| formula | space group | method | remark | total magnetic moment [μB/formula unit] |
|---|---|---|---|---|
| orthorhombic MnFe5Pt6 | Cmmm | r2SCAN | not the ground state | 22.33 |